Computed values

r²SCAN predicts that BaRh2Si (Pmmn) has a colour CIELAB (L*) of 76, a colour CIELAB (a*) of -2, a colour CIELAB (b*) of 4 and a colour CIELAB (C*) of 5.
r²SCAN predicts that MnRh₂Zn₆ (C2/m, no. 12) has an elastic constant (C46) of 0.0 GPa.
HSE predicts that MgHgCd₂Se₄ (I4̄2m, no. 121) has a calculated band gap of 1.61 eV.
r2SCAN+SOC gives mobile electrons in LuSF (R3̄m, no. 166) a highest power factor over relaxation time (300 K) of 12 ×10¹⁰ W/(m K² s), a highest power factor over relaxation time (600 K) of 32 ×10¹⁰ W/(m K² s) and a highest power factor over relaxation time (900 K) of 57 ×10¹⁰ W/(m K² s).
r²SCAN predicts that Zn2(AsO4)(OH) (P-1) (at 300 K) has a lattice thermal conductivity within one 100 nm grain (a) of 2.2 W/(m K), a lattice thermal conductivity within one 100 nm grain (b) of 2.7 W/(m K) and a lattice thermal conductivity within one 100 nm grain (c) of 2.0 W/(m K).
r2SCAN's bands fitted to HSE06's (with spin-orbit coupling) predicts that YScSe3 (Pnma) (temperature: 600, bands: hse06, carriers: electrons, doping: 19) has a band gap of the bands used, in HSE06 with spin-orbit coupling of 2.02 eV.
HSE predicts that Rb3K(O2)4 (I-42m) has a calculated least direct gap of 2.56 eV.
r²SCAN predicts that Mg₂HgZn₂Se₅(100) (I4̄m2, no. 119) (film thickness 4.1 Å) has a surface ionization energy of 5.74 eV.